Calculations on orthorhombic PtCo₃ (space group Pmmn) with r2SCAN meta-GGA yield a log-log slope of magnetic moment versus volume of 0.44 and an incompressibility K of 230 GPa.
With r2SCAN meta-GGA, we obtain for tetragonal Au₃TiMg₂ (space group P4/mmm) a log-log slope of magnetic moment versus volume of 0.41 and an incompressibility K of 106 GPa.
With r2SCAN meta-GGA, we obtain for tetragonal AuFeV (space group I4mm) a log-log slope of magnetic moment versus volume of 1.19 and an incompressibility K of 146 GPa.
Calculations on tetragonal PtFeHf₂ (space group P4/mmm) with r2SCAN meta-GGA yield a log-log slope of magnetic moment versus volume of 1.99 and an incompressibility K of 169 GPa.
With r2SCAN meta-GGA, we obtain for orthorhombic ZnMgY₃ (space group Cmcm) a log-log slope of magnetic moment versus volume of 0.28 and an incompressibility K of 48.5 GPa.
Calculations on triclinic Fe₄Ge (space group P1̄) with r2SCAN meta-GGA yield a log-log slope of magnetic moment versus volume of 0.59 and an incompressibility K of 165 GPa.
With r2SCAN meta-GGA, we obtain for EuHg (space group Pm-3m) a log-log slope of magnetic moment versus volume of 0.04 and an incompressibility K of 41.3 GPa.
Calculations on cubic Yb₄As₃ (space group I4̄3d) with r2SCAN+rVV10 yield a log-log slope of magnetic moment versus volume of 0.14 and an incompressibility K of 62.0 GPa.
Calculations on ZrFe4Zn (space group F-43m) with r2SCAN meta-GGA yield a log-log slope of magnetic moment versus volume of 1.22.
With r2SCAN meta-GGA, we obtain for cubic IrNi₄Zr (space group F4̄3m) a log-log slope of magnetic moment versus volume of 1.80 and an incompressibility K of 226 GPa.
Calculations on monoclinic FeMgCa₂O₆ (space group C2/m) with r2SCAN+U yield a log-log slope of magnetic moment versus volume of 0.23.
Calculations on hexagonal Ir₃MgCa₂ (space group P6₃/mmc) with r2SCAN meta-GGA yield a log-log slope of magnetic moment versus volume of 6.22 and an incompressibility K of 123 GPa.